We ran r2SCAN on amorphous Co75Hf19Ga6 (remark: a learned potential made the glass; this method failed its lab check) and found that its vibrational thermal conductivity at 300 K is 0.63 W/(m K).